First-principles data

Q: What does r2SCAN+rVV10 give for monoclinic Sb₂OTe₂ in C2/m?
A: The stiffness coefficient c44 is 28.5 GPa, the stiffness coefficient c55 is 8.2 GPa, the stiffness coefficient c66 is 8.4 GPa, the stiffness coefficient c15 is -1.7 GPa, the stiffness coefficient c25 is -6.1 GPa and the stiffness coefficient c35 is -5.1 GPa.